With PBE+D3(BJ), we obtain for Sb2S3 in C2/m (-4.5% uniaxial strain along [100], other dimensions held) (remark: doubtful) a harmonic average of the effective mass of holes over crystal directions of 0.305 m₀.

Calculations on MgZnSe$_2$ in P3m1 with DFT (PBEsol) yield a harmonic average of the effective mass of holes over crystal directions of 0.334 m₀, a VRH shear modulus G of 19.20 GPa, a Young's modulus E in the Hill approximation of 51.59 GPa, an elastic stiffness c11 of 82.40 GPa and an elastic stiffness c12 of 43.22 GPa.

With DFT (PBE), we obtain for BaPbSn$_2$O$_6$ in I$\bar{4}$2m (under biaxial strain of +3% in the (001) plane, other dimensions fixed) (remark: doubtful) a harmonic average of the effective mass of holes over crystal directions of 1.488 m₀.